Computed values

[rMS-RPBEl] HfAu4Ga (No. 65): volume of the unit cell = 208.5 Å³, number of formula units Z = 2
[r2SCAN] SnNbGe2 (No. 26): cell volume V (8 atoms) = 156.7 Å³, volume per atom = 19.59 Å³
[LDA] CaScGaC2 (No. 115): unit cell volume = 79.21 Å³, number of atoms in the cell = 5
[PBEsol] In3P2Sb (No. 157): volume of the conventional unit cell = 338.3 Å³, number of atoms in the cell = 12
[r²SCAN+rVV10] BaPbTe2 (No. 166): unit cell volume (hexagonal axes, 12 atoms) = 463.8 Å³, volume per atom = 38.65 Å³
[r2SCAN] Tl2RbAsF6 (Fm-3m): conventional cell volume = 797.2 Å³, number of formula units Z = 4, volume per atom = 19.93 Å³
[LDA] CuSiPS (No. 160): unit cell volume (hexagonal axes, Z = 3) = 205.2 Å³
[r2SCAN] CaAl2TiO6 (No. 146): volume of the unit cell (hexagonal axes) = 295.2 Å³, number of formula units Z = 3
[HSE06] LaGaGe2O7 (No. 14): volume of the unit cell (Z = 4) = 563.2 Å³
[OFR2] PtAg3 (No. 139): volume of the conventional unit cell = 130.0 Å³, number of formula units Z = 2
[MS2] hcp Ta (No. 194): unit cell volume (2 atoms) = 36.15 Å³
[r²SCAN+rVV10] WC-type MoP: unit cell volume = 28.66 Å³, number of formula units Z = 1
[PBEsol] ZnGa2S2Te2 (P1): unit cell volume (Z = 1) = 175.4 Å³, volume per atom = 25.05 Å³
[SCAN] MgZrO3 (P4mm): cell volume (Z = 1) = 70.03 Å³, volume per atom = 14.01 Å³
[PBEsol] Rh2InSn3 (No. 42): unit cell volume = 463.4 Å³, number of atoms in the cell = 24
[SevenNet-0 (machine-learned potential)] rhombohedral KNbO3 (R3m): unit-cell volume (hexagonal axes, 15 atoms) = 204.9 Å³